Computed values

* SnCs (#218), temp. 300 K: DFT (r2SCAN) 50% quantile of the κL-weighted phonon frequency distribution 11 cm⁻¹, 90% quantile of the κL-weighted phonon frequency distribution 25 cm⁻¹
* MoP (molybdenum monophosphide) (#187), temp. 600 K: DFT (r2SCAN) 50% quantile of the κL-weighted phonon frequency distribution 121 cm⁻¹, 90% quantile of the κL-weighted phonon frequency distribution 228 cm⁻¹
* Y2O(CN2)2 (C2/c), at 300 K: DFT (r2SCAN) 50% quantile of the κL-weighted phonon frequency distribution 70 cm⁻¹, 90% quantile of the κL-weighted phonon frequency distribution 198 cm⁻¹
* WCu2O5 (#12), temp. 300 K: DFT (r2SCAN) 50% quantile of the κL-weighted phonon frequency distribution 40 cm⁻¹, 90% quantile of the κL-weighted phonon frequency distribution 241 cm⁻¹
* GaSi3C3N (#6), temp. 300 K: DFT (r2SCAN) 50% quantile of the κL-weighted phonon frequency distribution 99 cm⁻¹, 90% quantile of the κL-weighted phonon frequency distribution 322 cm⁻¹
* VZnSiO5 (#2), temp. 600 K: r2SCAN+U 50% quantile of the κL-weighted phonon frequency distribution 87 cm⁻¹, 90% quantile of the κL-weighted phonon frequency distribution 433 cm⁻¹
* Sr2MgAs2 (Cmc21), at 600 K: r2SCAN+rVV10 50% quantile of the κL-weighted phonon frequency distribution 43 cm⁻¹, 90% quantile of the κL-weighted phonon frequency distribution 107 cm⁻¹
* ZnFeTiP3O12 (#161), temp. 300 K: r2SCAN+U 50% quantile of the κL-weighted phonon frequency distribution 59 cm⁻¹, 90% quantile of the κL-weighted phonon frequency distribution 242 cm⁻¹
* arsenopyrite-type RuSbTe, temp. 600 K: DFT (r2SCAN) 50% quantile of the κL-weighted phonon frequency distribution 67 cm⁻¹, 90% quantile of the κL-weighted phonon frequency distribution 139 cm⁻¹
* EuLa2S4 (#122), temp. 300 K: DFT (r2SCAN) 50% quantile of the κL-weighted phonon frequency distribution 36 cm⁻¹, 90% quantile of the κL-weighted phonon frequency distribution 95 cm⁻¹
* MnSbSe2Br (Pnma), at 300 K: r2SCAN+rVV10 50% quantile of the κL-weighted phonon frequency distribution 31 cm⁻¹, 90% quantile of the κL-weighted phonon frequency distribution 92 cm⁻¹
* CaVO2 (R-3m), at 300 K: r2SCAN+U 50% quantile of the κL-weighted phonon frequency distribution 131 cm⁻¹, 90% quantile of the κL-weighted phonon frequency distribution 261 cm⁻¹
* Bi2Ni4ZrHf2Sb2 (#121), temp. 300 K: DFT (r2SCAN) 50% quantile of the κL-weighted phonon frequency distribution 44 cm⁻¹, 90% quantile of the κL-weighted phonon frequency distribution 110 cm⁻¹
* LaAsO3 (#14), temp. 600 K: DFT (r2SCAN) 50% quantile of the κL-weighted phonon frequency distribution 48 cm⁻¹, 90% quantile of the κL-weighted phonon frequency distribution 186 cm⁻¹
* ZrOS (P213), at 300 K: DFT (r2SCAN) 50% quantile of the κL-weighted phonon frequency distribution 80 cm⁻¹, 90% quantile of the κL-weighted phonon frequency distribution 198 cm⁻¹
* Sr4SbAsO (#107), temp. 600 K: r2SCAN+rVV10 50% quantile of the κL-weighted phonon frequency distribution 41 cm⁻¹, 90% quantile of the κL-weighted phonon frequency distribution 202 cm⁻¹
* CuBiO3 (#14), temp. 300 K: DFT (r2SCAN) 50% quantile of the κL-weighted phonon frequency distribution 38 cm⁻¹, 90% quantile of the κL-weighted phonon frequency distribution 161 cm⁻¹
* Be(OH)2 (P212121), at 300 K: DFT (r2SCAN) 50% quantile of the κL-weighted phonon frequency distribution 107 cm⁻¹, 90% quantile of the κL-weighted phonon frequency distribution 272 cm⁻¹
* MnGa2O4 (manganese gallium oxide) (#82), temp. 300 K: r2SCAN+U 50% quantile of the κL-weighted phonon frequency distribution 64 cm⁻¹, 90% quantile of the κL-weighted phonon frequency distribution 140 cm⁻¹
* HfAg4Te4 (#121), temp. 300 K: r2SCAN+rVV10 50% quantile of the κL-weighted phonon frequency distribution 15 cm⁻¹, 90% quantile of the κL-weighted phonon frequency distribution 39 cm⁻¹
* ordered CuIn0.5Ga0.5S2 (#121), temp. 600 K: DFT (r2SCAN) 50% quantile of the κL-weighted phonon frequency distribution 38 cm⁻¹, 90% quantile of the κL-weighted phonon frequency distribution 70 cm⁻¹
* half-Heusler IrHfSb, temp. 600 K: DFT (r2SCAN) 50% quantile of the κL-weighted phonon frequency distribution 82 cm⁻¹, 90% quantile of the κL-weighted phonon frequency distribution 143 cm⁻¹
* Y5Mo2O12 (Pmn21), at 600 K: r2SCAN+U 50% quantile of the κL-weighted phonon frequency distribution 62 cm⁻¹, 90% quantile of the κL-weighted phonon frequency distribution 195 cm⁻¹
* Fe2BaSe3 (#6), temp. 300 K: r2SCAN+rVV10 50% quantile of the κL-weighted phonon frequency distribution 51 cm⁻¹, 90% quantile of the κL-weighted phonon frequency distribution 194 cm⁻¹